Simulation summary

## LaMnTeO₆ [C2/c]
r2SCAN+U results
net spin moment: 0.44 μB/atom

## Ca₂Pd₃As₂ [C2/m]
DFT-r2SCAN results
C44: 30.5 GPa
C55: 21.9 GPa
C66: 34.3 GPa
C15: -3.5 GPa
C25: -19.0 GPa
C35: 16.8 GPa

## MgTe₂O₅ (010) surface [Pbcn], terminated by MgO₃ over 2 Te
DFT-r2SCAN results
displacement of surface oxygen atoms away from the middle of the slab: 0.12 Å
displacement of surface magnesium atoms away from the middle of the slab: -0.30 Å

## Ga4Sb3As [P-43m]
r2SCAN+rVV10 results
centroid of the Ga-projected phonon DOS: 166 1/cm
centroid of the Sb-projected phonon DOS: 133 1/cm
centroid of the As-projected phonon DOS: 172 1/cm

## Hg₄S₂SeTe [P4̄m2]
r2SCAN+D3(BJ)-ATM results
formation energy from the elements: -0.22 eV/atom

## Ce6CO5 [C2/m]
DFT-HSE06 results
theoretical energy band gap: 0.00 eV

## aluminum orthovanadate [C2/m], vanadium interstitial, in the growth that favours it most
r2SCAN with HSE06 band edges results
remark: further charges may be stable
defect formation energy ΔHD,q (q = +4, EF = EV): -5.98 eV
defect formation energy ΔHD,q (q = +3, EF = EV): -4.73 eV
defect formation energy ΔHD,q (q = +2, EF = EV): -2.46 eV
defect formation energy ΔHD,q (q = +1, EF = EV): 0.10 eV
defect formation energy ΔHD,q (q = 0, EF = EV): 3.15 eV

## cobalt diarsenide [P2₁/c], holes
r2SCAN with spin–orbit coupling results
remark: The undoped crystal's own electrons and holes change the coefficient by 10 μV/K or more up to 10¹⁸ per cm³ at 300 K, up to 10²⁰ at 600 K and up to 10²⁰ at 900 K, and the second set's often at heavier doping and lower temperature too. Those values, of which some even have their sign reversed, hang on the gap, and on giving electrons and holes the same relaxation time. r2SCAN usually makes a gap too narrow. HSE06 gives these bands a gap of 0.28 eV
peak thermoelectric power factor per relaxation time at 300 K: 9.4 ×10¹⁰ W/(m K² s)
peak thermoelectric power factor per relaxation time at 600 K: 21 ×10¹⁰ W/(m K² s)
peak thermoelectric power factor per relaxation time at 900 K: 37 ×10¹⁰ W/(m K² s)

## rhombohedral antimony [R3̄m]
r2SCAN+D4 results
formation energy from the elements: 0.00 eV/atom
measured: Sb (amorphous, IV explosive): formation enthalpy = 2.54 kcal/mol (298 K)

## B₂NP [P4̄m2]
AM05 results
remark: without LO-TO splitting
highest-frequency Γ mode without LO–TO splitting: 924 1/cm

## YMg9Ag3 [C2/m]
DFT-r2SCAN results
shear modulus: 26.9 GPa
Young's modulus E: 68.9 GPa
Poisson coefficient: 0.28
density: 3.80 g/cm^3
bulk modulus: 52.9 GPa
universal elastic anisotropy index: 0.56

## delafossite CuAlO2 [R-3m], temperature: 300, mass of: Cu, mass: 27.0
Boltzmann equation in r2SCAN, with Cu's mass set to 27 results
relative coherence contribution to the lattice thermal conductivity at 300 K (BTE, r2SCAN, one element's mass changed): 0.31 %
relative weight of four-phonon processes in the scattering of heat-conducting phonons at 300 K after changing the mass of one atomic species (r2SCAN Boltzmann transport): 8.5 %
phonon mean free path at 50% cumulative lattice thermal conductivity at 300 K (BTE, r2SCAN, one element's mass changed): 60.6 nm
BTE-calculated LTC along the a axis at 300 K using r2SCAN with one element assigned a different mass: 58.83 W m⁻¹ K⁻¹
r2SCAN lattice thermal conductivity κ_lat in the b direction at 300 K from the Boltzmann transport equation with one element's mass altered: 58.83 W m⁻¹ K⁻¹
κph ∥ c (300 K, phonon BTE, DFT-r2SCAN, modified mass for one element): 82.93 W m⁻¹ K⁻¹

## Sr3RhSn3 [C2/m]
r2SCAN+rVV10 results
elongation ratio of the Wulff shape: 1.12
flatness of the Wulff polyhedron: 1.271
percentage area of the main crystallographic form in the equilibrium habit: 34 %
surface energy weighted by Wulff facet area fractions: 0.73 J/m2
energy of formation for a particle 5 nanometres in size: -0.561 eV/atom
sphericity of the equilibrium crystal shape: 0.90

## Na₃Ba₂NpO₆ [C2/m]
DFT-r2SCAN results
effective electron mass at 4° to the a* axis: 6.3 m₀
electron effective mass at 4° from the c axis: 17 m₀
electron effective mass along b: 21 m₀

## TaVPt6 [Cmmm], +2.4% biaxial strain in the (001) plane
PET-OMat-S (machine-learned potential) results
remark: without LO-TO splitting
highest-frequency Γ mode without LO–TO splitting: 184 1/cm

## Nb₄RuPt₃ [Pmmm]
DFT-r2SCAN results
resistivity–mean free path product along the worst axis: 8.82 ×10⁻¹⁶ Ω m²

## Rb2PdF5 [P4/mmm], -1.2% biaxial strain in the (100) plane
SevenNet-l3i5 (machine-learned potential) results
volume: 20.4 Å³/atom

## BaPdZnIn [R3m]
DFT-r2SCAN results
density of states within about 0.2 eV of the Fermi energy: 0.487 states/eV per atom
mean Fermi velocity ⟨vF⟩: 5.112 10⁵ m/s

## CsSb(PO₄)₂ [P3̄]
DFT-r2SCAN results
heat capacity per unit mass at constant volume and 298 K: 0.448 J g⁻¹ K⁻¹

## Ca₄Ni [Ibam]
DFT-r2SCAN results
D(EF): 0.74 per eV per atom

## Ca₂NbN₃ [C2/c]
HSEsol results
transverse sound velocity vt of the polycrystalline aggregate: 3.781 km s⁻¹
Debye temperature from elastic wave velocities: 510.9 K

## Al2MoO6 [P42/mnm]
DFT-r2SCAN results
shear modulus: 136 GPa
Young's modulus E: 341 GPa

## Cu₂BeGeTe₄ [I4̄]
DFT-HSE06 results
volume: 25.7 Å³/atom

## indium(III) phosphide, Ti interstitial migration, zinc-blende, q=+4
CCSD(T) embedded in RPA+ results
3D migration barrier: 2.33 eV